formula  theory  volume of the unit cell (16 atoms) [Å³]  volume per atom [Å³]
CdSnP2 chalcopyrite  r2SCAN+rVV10  403.5  25.22